First-principles data

Ni3Y2Ge2 (C2/m) | DFT-r2SCAN | mean imaginary part of the interband dielectric function from 800 to 2500 nm 32
Pt2MoTi (P4/mmm) | DFT-r2SCAN | mean imaginary part of the interband dielectric function from 800 to 2500 nm 38
Hf6RhZn5 (Immm) | DFT-r2SCAN | mean imaginary part of the interband dielectric function from 800 to 2500 nm 40
ZnZr4S8 (R-3m) | DFT-r2SCAN | mean imaginary part of the interband dielectric function from 800 to 2500 nm 5.9
La2Ir3PdSb4 (P-4m2) | DFT-r2SCAN | mean imaginary part of the interband dielectric function from 800 to 2500 nm 27
Ga2Rh (Cmcm) | DFT-r2SCAN | mean imaginary part of the interband dielectric function from 800 to 2500 nm 23
Zr3ZnAl3Ge2 (P-62m) | DFT-r2SCAN | mean imaginary part of the interband dielectric function from 800 to 2500 nm 27
SrRhZn2Ga (P4/mmm) | DFT-r2SCAN | mean imaginary part of the interband dielectric function from 800 to 2500 nm 5.8
AuSc4C2P (P-6m2) | DFT-r2SCAN | mean imaginary part of the interband dielectric function from 800 to 2500 nm 13
FeV2B2 (Immm) | DFT-r2SCAN | mean imaginary part of the interband dielectric function from 800 to 2500 nm 43
AgAu4Sn (C2/m) | DFT-r2SCAN | mean imaginary part of the interband dielectric function from 800 to 2500 nm 48
CuHf (P4/nmm) | DFT-r2SCAN | mean imaginary part of the interband dielectric function from 800 to 2500 nm 15